First-principles data

DFT-r2SCAN gives NiPt4 in I4/m a density of 19.2 g/cm³.

DFT-r2SCAN gives CaBi in P6_3/mmc a density of 6.03 g/cm³, a cohesive energy of 3.12 eV/atom and a states at Fermi level of 0.042 per eV per atom.